First-principles data

crystal, case, functional, result
alpha-TiAu, +2.25% shear strain between [110] and [001], r2SCAN+SOC, theoretical VBM–CBM gap 0.0 eV
perovskite CaTcO3, at 600 K, r²SCAN, frequency ω at which the normalized cumulative κL reaches 50% 92 cm⁻¹; frequency ω at which the normalized cumulative κL reaches 90% 333 cm⁻¹